r²SCAN run on Pd3CuAs (P21/m) finished: ħω_p (intraband, unscreened) = 4.01 eV, smallest principal Drude plasma energy ħω_p = 3.30 eV, negative of the ratio of the real to the imaginary part of the permittivity at 633 nm = 0.25, fraction of incident sunlight absorbed by an opaque specimen = 38 %, fraction of daylight transmitted by a 10-nm-thick film = 25 %, energy width ΔE of the hyperbolic window = 0.00 eV